Formula, Space group, System, Theory, "r2SCAN BTE lattice thermal conductivity at room temperature, averaged over x, y and z [W/mK]", Lowest directional κ_L at room temperature (r2SCAN) [W/mK], "Ratio of κ_L in the most conductive direction to that in the least conductive at room temperature (Boltzmann transport, r²SCAN)", "Mean ratio of phonon line width to phonon frequency at room temperature (DFT-BTE, r2SCAN) [%]", "Relative coherence contribution to the lattice thermal conductivity at room temperature (BTE, r2SCAN) [%]"
Be3MgTe4, I-42m, temperature: 300, Boltzmann equation in r2SCAN, 19.07, 18.0, 1.09, 0.61, 0.42